r²SCAN+rVV10 run on Cd4Hg8Ag2Pd4S3 (space group P-4m2) finished: unit cell volume = 442.9 Å³, number of atoms in the cell = 21
r²SCAN+D3(BJ) run on TiHf2Se3Te3 (space group P3m1) finished: cell volume V (9 atoms) = 241.9 Å³
DFT-r2SCAN run on Ag2Ba3 (space group R-3) finished: cell volume V (hexagonal axes, 45 atoms) = 1863 Å³
DFT-PBE run on Nb2VPd7Ni2 (space group Pmmn) finished: cell volume = 352.6 Å³, number of formula units Z = 2